First-principles data

1. fluorite-type CoSi2, neutral vacant Co site, Si-rich case, periodic cell with 24 atoms: PET-OMat-S (machine-learned potential) defect formation enthalpy ΔHf 1.0 eV
2. Ba2SiH6 (P3m1): r²SCAN cell volume per atom 16 Å3/atom
3. Heusler TiNi2Ga: DFT-LDA C44 106.0 GPa, Poisson's ratio νH in the Hill approximation 0.367, speed of sound (longitudinal, polycrystalline) 5.900 km s⁻¹, speed of sound (shear waves, polycrystal) 2.704 km s⁻¹, ΘD (elastic) 397.2 K
4. TiZnAl (Cmmm): PBEsol with the coupling to phonons Sommerfeld coefficient 4.43 mJ/(mol K²)
5. HBO (R-3c): GGA-PBE density 0.83 g/cm³, signed distance to the hull of all other phases (positive above) 69 meV per atom, cohesive energy (E_coh) 5.15 eV per atom
6. Cu3MnSe2S2 (Cmm2): r²SCAN highest magnetic moment on any atom 2.59 μ_B, spontaneous magnetization 0.00 T, energy change from FM to the most stable non-FM ordering -7 meV per magnetic atom
7. TiTa4C5 (I4/mmm): r²SCAN formation energy -0.8 eV per atom
8. SrCuSi (strontium copper silicide) (P-6m2): r²SCAN smallest principal plasma frequency ħω_p 1.68 eV, total solar absorptance of a smooth, flat surface 40 %, −ε1/ε2 at 555 nm 0.44, 555 nm reflectivity 68 %, absolute reflectance anisotropy between polarizations at 555 nm 40 points
9. CaPt(CN)2 (C2/m): GGA-PBEsol density 4.73 g/cm³
10. TiS (P-6m2): GGA-PBE average band velocity magnitude at EF 2.348 10⁵ m/s
11. Na3CoF6 (sodium cobalt fluoride) (P2_1/c): r2SCAN+U formation energy -2.7 eV per atom
12. Ge, doped with 10^20.63 cm⁻³ Ga, grown at 700 °C: r2SCAN log10 of the p-type carrier density in 1/cm³ 20.63, decimal logarithm of the solubility in atoms per cubic centimetre 20.82
13. Hf2Nb3 intermetallic (I4/mmm), wavelength: 633, thickness: 10: GGA-PBE smallest principal plasma frequency ħω_p 4.79 eV, 633 nm reflectivity 56 %, −ε1/ε2 at 633 nm 0.53, L* colour parameter 74, CIE a* 6, color coordinate b* -1
14. orthorhombic CsPbBr3: r2SCAN+rVV10 density 4.92 g/cm³, signed distance to the hull of all other phases (positive above) 14 meV per atom, cohesive energy (E_coh) 3.14 eV per atom [measured: density 4.86 g/cm³ (orthorhombic)]
15. gadolinium orthoferrite (GdFeO3): r2SCAN+U largest altermagnetic splitting between spin-up and spin-down bands 0.09 eV, avg. altermagnetic splitting ΔE_avg 0.014 eV, stabilization energy of the best altermagnetic state over the best non-altermagnetic state 32.6 meV per magnetic atom
16. half-Heusler HfIrSb: r2SCAN+D4 density 13.18 g/cm³, signed distance to the hull of all other phases (positive above) -282 meV per atom